Simulation summary

Compound, Symmetry, Method, Result
CuPdPtSe4, Imma, r²SCAN, energy above the ground-state hull 26 meV/atom; cohesive energy per atom 3.74 eV atom⁻¹; total density of states (TDOS) at EF 0.47 per eV per atom; bare electronic specific heat coefficient γ 7.70 mJ/(mol K²); volumetric mass density 7.88 g/cm³; formation energy per atom including spin-orbit coupling -0.335 eV atom⁻¹
YSc2Ni2, Cmc2_1, r²SCAN, energy above the ground-state hull 74 meV/atom; cohesive energy per atom 4.59 eV atom⁻¹; total density of states (TDOS) at EF 0.94 per eV per atom; bare electronic specific heat coefficient γ 11.10 mJ/(mol K²); volumetric mass density 5.01 g/cm³
Sr2TiIrO6, C2/m, r²SCAN, energy above the ground-state hull 0.0 meV/atom; cohesive energy per atom 5.90 eV atom⁻¹; total density of states (TDOS) at EF 0.28 per eV per atom; bare electronic specific heat coefficient γ 6.6 mJ/(mol K²); volumetric mass density 7.04 g/cm³; formation energy per atom including spin-orbit coupling -2.674 eV atom⁻¹
NbFe4Ni, F-43m, r²SCAN, energy above the ground-state hull 123 meV/atom; cohesive energy per atom 4.91 eV atom⁻¹; total density of states (TDOS) at EF 0.52 per eV per atom; bare electronic specific heat coefficient γ 7.38 mJ/(mol K²); volumetric mass density 8.23 g/cm³
Y4GaTe3, P2/c, r2SCAN+rVV10, energy above the ground-state hull 0.0 meV/atom; cohesive energy per atom 4.92 eV atom⁻¹; total density of states (TDOS) at EF 0.30 per eV per atom; bare electronic specific heat coefficient γ 5.68 mJ/(mol K²); volumetric mass density 5.89 g/cm³; formation energy per atom including spin-orbit coupling -1.422 eV atom⁻¹
LaRu2Al5, Immm, r²SCAN, energy above the ground-state hull 111 meV/atom; cohesive energy per atom 4.89 eV atom⁻¹; total density of states (TDOS) at EF 0.49 per eV per atom; bare electronic specific heat coefficient γ 9.20 mJ/(mol K²); volumetric mass density 5.42 g/cm³
PdRuO4, Cmmm, r²SCAN, energy above the ground-state hull 0.0 meV/atom; cohesive energy per atom 4.47 eV atom⁻¹; total density of states (TDOS) at EF 0.30 per eV per atom; bare electronic specific heat coefficient γ 4.20 mJ/(mol K²); volumetric mass density 7.06 g/cm³
Li3MnZr2Se6, C2/m, r²SCAN, energy above the ground-state hull 25 meV/atom; cohesive energy per atom 4.30 eV atom⁻¹; total density of states (TDOS) at EF 0.26 per eV per atom; bare electronic specific heat coefficient γ 7.3 mJ/(mol K²); volumetric mass density 4.95 g/cm³
Fe2AsSe3, Pm, r²SCAN, energy above the ground-state hull 85 meV/atom; cohesive energy per atom 3.55 eV atom⁻¹; total density of states (TDOS) at EF 0.06 per eV per atom; bare electronic specific heat coefficient γ 0.90 mJ/(mol K²); volumetric mass density 7.12 g/cm³
La3GaSb, P2_1/m, r2SCAN+rVV10, energy above the ground-state hull 25 meV/atom; cohesive energy per atom 4.61 eV atom⁻¹; total density of states (TDOS) at EF 0.45 per eV per atom; bare electronic specific heat coefficient γ 5.30 mJ/(mol K²); volumetric mass density 6.33 g/cm³; formation energy per atom including spin-orbit coupling -0.907 eV atom⁻¹
Y2PtAl6Ge4, R-3m, r²SCAN, energy above the ground-state hull 0.0 meV/atom; cohesive energy per atom 4.57 eV atom⁻¹; total density of states (TDOS) at EF 0.20 per eV per atom; bare electronic specific heat coefficient γ 6.2 mJ/(mol K²); volumetric mass density 5.29 g/cm³; formation energy per atom including spin-orbit coupling -0.649 eV atom⁻¹
AgAu4Zn8, Pmm2, r²SCAN, energy above the ground-state hull 63 meV/atom; cohesive energy per atom 2.30 eV atom⁻¹; total density of states (TDOS) at EF 0.25 per eV per atom; bare electronic specific heat coefficient γ 7.7 mJ/(mol K²); volumetric mass density 11.46 g/cm³; formation energy per atom including spin-orbit coupling -0.132 eV atom⁻¹
SrNi6Si4, P-6m2, r²SCAN, energy above the ground-state hull 61 meV/atom; cohesive energy per atom 4.90 eV atom⁻¹; total density of states (TDOS) at EF 0.45 per eV per atom; bare electronic specific heat coefficient γ 11.7 mJ/(mol K²); volumetric mass density 6.46 g/cm³
LaFeAl9, P6_3/mmc, r²SCAN, energy above the ground-state hull 9 meV/atom; cohesive energy per atom 3.98 eV atom⁻¹; total density of states (TDOS) at EF 0.43 per eV per atom; bare electronic specific heat coefficient γ 11.2 mJ/(mol K²); volumetric mass density 3.78 g/cm³
La5AgGa4, P4/mmm, r²SCAN, energy above the ground-state hull 52 meV/atom; cohesive energy per atom 3.94 eV atom⁻¹; total density of states (TDOS) at EF 0.57 per eV per atom; bare electronic specific heat coefficient γ 13.5 mJ/(mol K²); volumetric mass density 6.65 g/cm³
Ba2InTcO6, Fm-3m, r²SCAN, energy above the ground-state hull 0.0 meV/atom; cohesive energy per atom 5.35 eV atom⁻¹; total density of states (TDOS) at EF 0.53 per eV per atom; bare electronic specific heat coefficient γ 12.4 mJ/(mol K²); volumetric mass density 6.95 g/cm³